DFT results

PBEsol predicts that NaKBr2 in Fm-3m has a volume of the unit cell of 442.6 Å³, a number of formula units Z of 4 and a volume per atom of 27.66 Å³.
MACE-MPA-0 (machine-learned potential) gives Sr2HfTiO6 in P4/mcc a volume of the unit cell of 261.9 Å³, a number of atoms in the cell of 20 and a volume per atom of 13.09 Å³.
r²SCAN predicts that KNbS3 in R3m has a volume of the unit cell (hexagonal axes, Z = 3) of 358.2 Å³ and a volume per atom of 23.88 Å³.
HSE06 predicts that Zn(IO3)2 in P21 has a volume of the unit cell of 277.0 Å³ and a number of formula units Z of 2.
HSE06 gives Sn5Si3Ge2 in Cm a volume of the unit cell of 551.4 Å³, a number of formula units Z of 2 and a volume per atom of 27.57 Å³.
HSE06 predicts that SnGeSTe in R3m has a volume of the unit cell (hexagonal axes) of 317.9 Å³ and a number of formula units Z of 3.
PBEsol predicts that TaNbGe in Fmmm has a volume of the unit cell of 398.0 Å³, a number of atoms in the cell of 24 and a volume per atom of 16.58 Å³.
PBEsol predicts that Ta4VN5 in P-6m2 has a volume of the unit cell (10 atoms) of 102.2 Å³.